Calculations on HgInSBr in P3m1 with r2SCAN+rVV10 shifted to the HSE06 gap yield a refractive index n (λ → ∞) of 2.47, an electronic part of the relative permittivity (εel) of 6.11, a real refractive index (589 nm) of 2.73, a Δn(λ → ∞) of 0.262, a birefringence value (Δn) at λ = 589 nm of 0.533 and an optical absorption edge at 1 μm⁻¹ (direct transitions only) of 2.04 eV.

Calculations on PmNdTl2Se4 in P2/m with r2SCAN+rVV10 shifted to the HSE06 gap yield a refractive index n (λ → ∞) of 2.73, an electronic part of the relative permittivity (εel) of 7.47, a real refractive index (589 nm) of 3.00, a Δn(λ → ∞) of 0.043, a birefringence value (Δn) at λ = 589 nm of 0.055 and an optical absorption edge at 1 μm⁻¹ (direct transitions only) of 2.65 eV.

With r2SCAN+rVV10 shifted to the HSE06 gap, we obtain for C13H14BrNO2S2 in P-1 a refractive index n (λ → ∞) of 1.85, an electronic part of the relative permittivity (εel) of 3.43, a real refractive index (589 nm) of 1.94, a Δn(λ → ∞) of 0.254, a birefringence value (Δn) at λ = 589 nm of 0.355 and an Abbe coefficient of 10.

Calculations on rubidium phosphide (Rb3P) in P63/mmc with r2SCAN+rVV10 shifted to the HSE06 gap yield a refractive index n (λ → ∞) of 2.56, an electronic part of the relative permittivity (εel) of 6.55, a real refractive index (589 nm) of 2.12, a Δn(λ → ∞) of 0.188, a birefringence value (Δn) at λ = 589 nm of 1.135 and an optical absorption edge at 1 μm⁻¹ (direct transitions only) of 0.73 eV.

Calculations on ScCuEuS3 in Cmcm with r2SCAN shifted to the HSE06 gap yield a refractive index n (λ → ∞) of 2.84, an electronic part of the relative permittivity (εel) of 8.09, a real refractive index (589 nm) of 2.67, a Δn(λ → ∞) of 0.262, a birefringence value (Δn) at λ = 589 nm of 0.361 and an optical absorption edge at 1 μm⁻¹ (direct transitions only) of 1.43 eV.

Calculations on Bi3B6O14 in P1 with r2SCAN shifted to the HSE06 gap yield a refractive index n (λ → ∞) of 2.53, an electronic part of the relative permittivity (εel) of 6.39, a real refractive index (589 nm) of 1.58, a Δn(λ → ∞) of 0.678, a birefringence value (Δn) at λ = 589 nm of 0.753 and an optical absorption edge at 1 μm⁻¹ (direct transitions only) of 1.07 eV.

With r2SCAN shifted to the HSE06 gap, we obtain for MgAgF3 in R-3c a refractive index n (λ → ∞) of 1.57, an electronic part of the relative permittivity (εel) of 2.46, a real refractive index (589 nm) of 1.58, a Δn(λ → ∞) of 0.003, a birefringence value (Δn) at λ = 589 nm of 0.003 and an Abbe coefficient of 65.

Calculations on OsKBr6 in C2/c with r2SCAN+rVV10 shifted to the HSE06 gap yield a refractive index n (λ → ∞) of 2.44, an electronic part of the relative permittivity (εel) of 5.95, a real refractive index (589 nm) of 2.85, a Δn(λ → ∞) of 0.182, a birefringence value (Δn) at λ = 589 nm of 0.382 and an optical absorption edge at 1 μm⁻¹ (direct transitions only) of 1.67 eV.

With r2SCAN shifted to the HSE06 gap + SOC, we obtain for Sc2PoS2 in Immm a refractive index n (λ → ∞) of 3.11, an electronic part of the relative permittivity (εel) of 9.68, a real refractive index (589 nm) of 3.50, a Δn(λ → ∞) of 0.658, a birefringence value (Δn) at λ = 589 nm of 0.738 and an optical absorption edge at 1 μm⁻¹ (direct transitions only) of 1.49 eV.

With r2SCAN shifted to the HSE06 gap, we obtain for TlNbB2O6 in Pna21 a refractive index n (λ → ∞) of 1.94, an electronic part of the relative permittivity (εel) of 3.75, a real refractive index (589 nm) of 1.98, a Δn(λ → ∞) of 0.019, a birefringence value (Δn) at λ = 589 nm of 0.023 and an Abbe coefficient of 27.

With r2SCAN shifted to the HSE06 gap, we obtain for GaTl5F8 in F-43m a refractive index n (λ → ∞) of 1.77, an electronic part of the relative permittivity (εel) of 3.14, a real refractive index (589 nm) of 1.82, an Abbe coefficient of 22, an optical absorption edge at 1 μm⁻¹ (direct transitions only) of 4.76 eV and a theoretical offset of the absorption onset above the band gap of 0.11 eV.

With r2SCAN+rVV10 shifted to the HSE06 gap, we obtain for ZnCdSe2 in Pnma a refractive index n (λ → ∞) of 2.62, an electronic part of the relative permittivity (εel) of 6.86, a real refractive index (589 nm) of 2.93, a Δn(λ → ∞) of 0.079, a birefringence value (Δn) at λ = 589 nm of 0.138 and an optical absorption edge at 1 μm⁻¹ (direct transitions only) of 1.94 eV.

With r2SCAN+rVV10 shifted to the HSE06 gap, we obtain for C15H9BrN2O in P-1 a refractive index n (λ → ∞) of 1.94, an electronic part of the relative permittivity (εel) of 3.75, a real refractive index (589 nm) of 2.08, a Δn(λ → ∞) of 0.768, a birefringence value (Δn) at λ = 589 nm of 1.019 and an optical absorption edge at 1 μm⁻¹ (direct transitions only) of 2.98 eV.

With r2SCAN+rVV10 shifted to the HSE06 gap, we obtain for C14H17N5O in P-1 a refractive index n (λ → ∞) of 1.80, an electronic part of the relative permittivity (εel) of 3.25, a real refractive index (589 nm) of 1.88, a Δn(λ → ∞) of 0.487, a birefringence value (Δn) at λ = 589 nm of 0.602 and an Abbe coefficient of 11.

Calculations on PbCa3H2 in Cmcm with r2SCAN shifted to the HSE06 gap yield a refractive index n (λ → ∞) of 3.53, an electronic part of the relative permittivity (εel) of 12.5, a real refractive index (589 nm) of 3.19, a Δn(λ → ∞) of 0.302, a birefringence value (Δn) at λ = 589 nm of 0.069 and an optical absorption edge at 1 μm⁻¹ (direct transitions only) of 1.19 eV.

Calculations on TlLi2I2Br in P-4m2 with r2SCAN shifted to the HSE06 gap + SOC yield a refractive index n (λ → ∞) of 2.07, an electronic part of the relative permittivity (εel) of 4.28, a real refractive index (589 nm) of 2.17, a Δn(λ → ∞) of 0.018, a birefringence value (Δn) at λ = 589 nm of 0.026 and an Abbe coefficient of 14.